DFT (r2SCAN) gives the yttrium nitride Y2N (space group R-3m) (on the lattice of In2N) a lowest optical phonon frequency at Γ (imaginary shown as negative) of 44.41 1/cm.
DFT (r2SCAN) gives Y4CoAg3 intermetallic (space group P4/mmm) (remark: metallic, and in good metals electrons carry most of the heat) a Pugh's ratio B/G of 2.26, a longitudinal sound velocity of 4.13 km/s, a transverse acoustic velocity of 2.18 km/s, an average sound velocity of 2.44 km/s, a characteristic Debye temperature Θ of 256 K and a minimum lattice thermal conductivity κ_min of 0.59 W/(m·K).
DFT (r2SCAN) gives holmium(III) hydroxide (space group P63/m) a ΔH_f of -2.13 eV/atom.
r2SCAN with spin–orbit coupling predicts that the calcium bismuth copper selenide CaBiCuSe3 (space group P21/m) has a valence-band spin-splitting energy of 0.00 meV, a linear spin-splitting coefficient for holes of 0.00 eV Å, a conduction-band spin splitting Δ_c of 0.00 meV and a k-linear conduction-band spin-splitting coefficient of 0.00 eV Å.